First-principles data

When triclinic SrAs2Se4 [P1] is calculated with PET-OMAD-S (machine-learned potential), the incompressibility is 21 GPa.

When orthorhombic BaB4S7 [Pmn2_1] is calculated with r2SCAN, the incompressibility is 70 GPa.

When K2MnCr2S6 [C2/m] is calculated with r2SCAN, the incompressibility is 49 GPa.

We ran r2SCAN+rVV10 on monoclinic Ag2CdGeTeSe3 [Cm] and found that its incompressibility is 47 GPa.

We ran r2SCAN on cubic MnRuPtAl [F-43m] and found that its incompressibility is 206 GPa.

When Rb3InP2 [P-1] is calculated with r2SCAN+rVV10, the incompressibility is 18 GPa.

When Nb4CP2N [P-3m1] is calculated with PET-OMat-S (machine-learned potential), the incompressibility is 203 GPa.

We ran r2SCAN on hexagonal La3RhIrPdSn3 [P-6] and found that its incompressibility is 99 GPa.